MACE-MPA-0 (machine-learned potential) run on CrCu2 in Pnma, no. 62 (remark: not the ground state) finished: unit-cell volume (12 atoms) = 154.3 Å³